DFT results

At the r2SCAN meta-GGA level, monoclinic ordered NbW2.5Mo2.5 (C2/m) shows a density of electronic states at εF of 0.43 per eV per atom.

According to r²SCAN+rVV10, monoclinic Cl4 Hg5 In4 (C2/m) has a density of electronic states at εF of 0.15 per eV per atom.

At the r2SCAN meta-GGA level, tetragonal In1 Ni2 Ti2 (P4_2/mnm) shows a density of electronic states at εF of 0.63 per eV per atom.

At the r2SCAN meta-GGA level, tetragonal Bi2 La1 O4 Te1 (P4/mmm) shows a density of electronic states at εF of 0.14 per eV per atom.